According to r²SCAN, the (001) surface plane of Ba4Cu5Ag in P2_1/m, no. 11 has a specific surface energy of 0.25 J m-2.
At the HSE06 level, the (101) surface of V5W4Ru in P4/mmm (8.9 Å film) (remark: doubtful: it includes the strain energy of another functional's geometry) shows a specific surface energy of 3.72 J m-2.
According to r²SCAN, the (110) surface of Ca3ZnO in Pm-3m has a specific surface energy of 0.73 J m-2.
According to r²SCAN, the (110) surface of Ca2Rh3O8 in C2/m (ending in O over O and Ca) has a specific surface energy of 1.18 J m-2.
At the r²SCAN level, the (100) surface plane of Zr5AlPb2 in I4/mcm, no. 140 (terminated by Zr over Pb) shows a specific surface energy of 1.45 J m-2.
According to r²SCAN, the (001) surface of ZrSnTe in P4/nmm (ending in Te over Zr) has a specific surface energy of 0.36 J m-2.
According to r²SCAN, the (100) surface plane of Co4SnS8 in F-43m, no. 216 (spin-unpolarized) has a specific surface energy of 0.36 J m-2.
According to r²SCAN, the (01-12) surface plane of SrZn2Sb2 in P-3m1, no. 164 has a specific surface energy of 0.46 J m-2.
At the r²SCAN level, the (100) surface of CaZn2Al2 in I4/mmm shows a specific surface energy of 1.16 J m-2.
According to r²SCAN, the (100) surface of Li2PtIn in F-43m (ending in half a plane of LiIn over LiPt) has a specific surface energy of 1.08 J m-2.
At the r2SCAN+D3(BJ)-ATM level, the (100) surface plane of Ti2NbCN2 in I4mm, no. 107 (thickness t = 9.1 Å) shows a specific surface energy of 3.32 J m-2.
At the r2SCAN+rVV10 level, the (103) surface plane of ThNbC2 in Pnma, no. 62 shows a specific surface energy of 2.27 J m-2.
According to r²SCAN, the (100) surface plane of HfFeAl in Cmcm, no. 63 has a specific surface energy of 2.26 J m-2.
According to r²SCAN, the (10-13) surface plane of Ho3N2 in P-3m1, no. 164 has a specific surface energy of 1.25 J m-2.
At the r²SCAN level, the (021) surface plane of Na2GeSe3 in P2_1/c, no. 14 shows a specific surface energy of 0.30 J m-2.
According to r²SCAN, the (100) surface of FeAl3Si2 in I4cm (no spin) has a specific surface energy of 1.40 J m-2.
According to r²SCAN, the (310) surface plane of GeS2 (germanium disulfide) in Ibam, no. 72 has a specific surface energy of 0.04 J m-2.
According to r2SCAN+rVV10, the (10-17) surface plane of CuSnCl3 in R-3c, no. 167 has a specific surface energy of 0.25 J m-2.
According to r²SCAN, the (110) surface plane of Sc3Hf2Si4 in P4_12_12, no. 92 (terminated by half a layer of Sc over 2 Si) has a specific surface energy of 1.71 J m-2.
At the r²SCAN level, the (10-10) surface plane of Ta6CN2 in P-31m, no. 162 shows a specific surface energy of 3.03 J m-2.
According to LDA, the (110) surface plane of V2In in I4/mmm, no. 139 (thickness t = 4.5 Å) (remark: doubtful: it includes the strain energy of another functional's geometry) has a specific surface energy of 1.92 J m-2.
At the GGA-PBEsol level, the (010) surface plane of Y3Pt2PdIn2Sn in Amm2, no. 38 (thickness t = 13.3 Å) shows a specific surface energy of 1.61 J m-2.
According to r²SCAN, the (100) surface plane of SmPdAl in Pnma, no. 62 (terminated by Sm over Al) has a specific surface energy of 1.34 J m-2.
At the r²SCAN level, the (10-10) surface plane of Rh3CuGa6 in P3m1, no. 156 shows a specific surface energy of 1.23 J m-2.
According to HSEsol, the (110) surface plane of NiAlGe in F-43m, no. 216 (thickness t = 9.9 Å) (remark: doubtful: it includes the strain energy of another functional's geometry) has a specific surface energy of 1.65 J m-2.
At the PET-OMat-S (machine-learned potential) level, the (010) surface plane of AgCu2AuSn2 in Cmcm, no. 63 (thickness t = 18.9 Å) shows a specific surface energy of 0.54 J m-2.
At the HSE06 level, the (100) surface plane of LaSnSe in I4/mmm, no. 139 (thickness t = 6.3 Å) (remark: doubtful: it includes the strain energy of another functional's geometry) shows a specific surface energy of 0.84 J m-2.
According to SG4, the (10-10) surface plane of Pt2Si3 in P6_3/mmc, no. 194 (thickness t = 6.8 Å) (remark: doubtful: it includes the strain energy of another functional's geometry) has a specific surface energy of 2.09 J m-2.
According to r²SCAN, the (110) surface plane of Sr2HfO4 in P4_2/ncm, no. 138 has a specific surface energy of 1.13 J m-2.
According to r2SCAN+U, the (210) surface plane of B-site ordered inverse spinel nickel ferrite in P4_122, no. 91 has a specific surface energy of 1.59 J m-2.
According to r²SCAN, the (211) surface of GaSn9 in I-4 has a specific surface energy of 0.63 J m-2.
According to TM, the (11-20) surface plane of TaNi2P2 in P-3m1, no. 164 (thickness t = 14.6 Å) (remark: doubtful: it includes the strain energy of another functional's geometry) has a specific surface energy of 1.78 J m-2.